LDA run on orthorhombic Zr3Ge3N8 (Imm2), neutral Ge monovacancy (5-fold site), simulation box of 28 atoms finished: computed largest spacing between adjacent energy levels near the Fermi level = 1.055 eV, computed HOMO-LUMO gap = 1.055 eV
B3LYP run on cubic FrK2As (Fm-3m), Cs substitutional on K, sublattice concentration 1/16 finished: computed largest spacing between adjacent energy levels near the Fermi level = 1.212 eV, computed HOMO-LUMO gap = 1.212 eV